[r2SCAN+rVV10 with HSE06 band edges] strontium indium phosphide (SrIn2P2) in P6_3/mmc, No. 194: p type limit above valence band = -1.13 eV, n type limit below conduction band = -0.14 eV
[HSE06] lanthanum indium oxide (La3InO6) in Cmc2_1, No. 36, nitrogen replacing oxygen (NO), site 4a at 0 0.47 0.73 (remark: further charges may be stable): transition level above valence band (+3/+2) = 1.11 eV, transition level below conduction band (+3/+2) = 3.17 eV, transition level above valence band (+2/+1) = 1.59 eV, transition level below conduction band (+2/+1) = 2.69 eV, transition level above valence band (+1/0) = 2.11 eV, transition level below conduction band (+1/0) = 2.17 eV